CaB2S4 (space group R-3)
functional: HSE
volume of the unit cell (hexagonal axes): 1337 Å³
number of atoms in the cell: 63